DFT results

Calculations on an yttrium palladium borocarbide(101) slab (space group I4/mmm, tetragonal) (terminated by half a plane of Y over Pd) with r2SCAN meta-GGA yield a scalar surface stress ½ Tr f (positive if tensile) of 1.5 N/m.
With r2SCAN meta-GGA, we obtain for a SrAg<sub>2</sub>GeF<sub>8</sub>(101) slab (space group P2/m, monoclinic) (terminated by F over F) a scalar surface stress ½ Tr f (positive if tensile) of 0.3 N/m.